DFT results

When the B2 ruthenium aluminide (110) surface is calculated with the study of adsorption in HSE06 (starting from r2SCAN's structures), the adsorption energy of H by HSE06 is -0.96 eV, the adsorption energy of CO by HSE06 is -2.358 eV and the adsorption energy of H less that of CO by HSE06 is 1.40 eV.